First-principles data

- tetragonal MoNb$_{4}$Si$_{3}$ [I4/mcm]: r2SCAN meta-GGA volume of the conventional unit cell 499.5 Å³, number of atoms in the cell 32